With PBEsol, we obtain for InAlPSb (Pmc21, orthorhombic) a conventional cell volume of 214.7 Å³ and a number of formula units Z of 2.
With MACE-MPA-0 (machine-learned potential), we obtain for SrGeS3 (Pm-3m, cubic) a unit-cell volume of 111.7 Å³ and a number of formula units Z of 1.
With PET-OMat-S (machine-learned potential), we obtain for V3Ru2 (P4/mmm, tetragonal) a unit cell volume (Z = 2) of 134.9 Å³.
Calculations on AgTi4 (I4/mmm, tetragonal) with r2SCAN+rVV10 yield a volume of the conventional unit cell (Z = 2) of 170.2 Å³.
With PBEsol, we obtain for SrAl2Si2 (P-3m1, trigonal) a volume of the conventional unit cell of 110.6 Å³ and a number of atoms in the cell of 5.
Calculations on Hg5Se3Te2 (R3m, rhombohedral) with PBEsol yield a cell volume (hexagonal axes) of 931.9 Å³, a number of formula units Z of 3 and a volume per atom of 31.06 Å³.
With r2SCAN, we obtain for monoclinic hafnium oxide a unit-cell volume of 138.4 Å³ and a number of formula units Z of 4.
With MACE-MPA-0 (machine-learned potential), we obtain for cubic perovskite yttrium orthoaluminate a unit-cell volume of 51.12 Å³, a number of formula units Z of 1 and a volume per atom of 10.22 Å³.
With r2SCAN, we obtain for Ag2Ga2TeSe3 (Fmm2, orthorhombic) a unit-cell volume of 837.5 Å³ and a number of formula units Z of 4.
Calculations on CeZrPd4Si4 (P4/mmm, tetragonal) with r2SCAN yield a cell volume (Z = 1) of 167.6 Å³.
Calculations on Pt2Al3 (P-3m1, trigonal) with SevenNet-0 (machine-learned potential) yield a unit cell volume of 81.53 Å³ and a number of formula units Z of 1.
With r2SCAN, we obtain for Mg6Pd (I4/mmm, tetragonal) a cell volume of 288.7 Å³, a number of atoms in the cell of 14 and a volume per atom of 20.62 Å³.
With r2SCAN+rVV10, we obtain for ReTeS (F-43m) a unit-cell volume of 1023 Å³ and a number of formula units Z of 16.
Calculations on LiBi3O4At2 (Amm2) with PBEsol yield a unit cell volume of 422.8 Å³ and a number of formula units Z of 2.
With PET-OMAD-S (machine-learned potential), we obtain for Ca4RhAg3 (R-3m) a cell volume (hexagonal axes) of 543.7 Å³ and a number of atoms in the cell of 24.
Calculations on MgO (magnesium oxide) (Fm-3m, cubic) with PBE yield a unit-cell volume (8 atoms) of 76.60 Å³ and a volume per atom of 9.575 Å³.
Calculations on HgCd2 (P-3m1, trigonal) with r2SCAN+rVV10 yield a volume of the unit cell (3 atoms) of 65.94 Å³.
Calculations on TaNbPdNi (P4mm, tetragonal) with PBEsol yield a cell volume of 60.59 Å³ and a number of formula units Z of 1.
Calculations on AgUCl6 (C2/m, monoclinic) with r2SCAN+rVV10 yield a volume of the conventional unit cell (Z = 2) of 431.2 Å³.
With HSE06, we obtain for β-mercury sulfide (F-43m, cubic) a volume of the conventional unit cell (Z = 4) of 207.8 Å³.
Calculations on YPb2 (I4/mmm) with r2SCAN yield a volume of the conventional unit cell of 172.9 Å³ and a number of atoms in the cell of 6.
Calculations on MgScRhSn (F-43m, cubic) with PBEsol yield a volume of the conventional unit cell of 290.3 Å³ and a number of formula units Z of 4.
Calculations on Zr4Cu3PdAl4 (P2/m) with EAM (force field) yield a cell volume (Z = 1) of 202.9 Å³.
Calculations on CsAgRuBrCl5 (P1, triclinic) with PBEsol yield a cell volume V of 285.3 Å³ and a number of formula units Z of 1.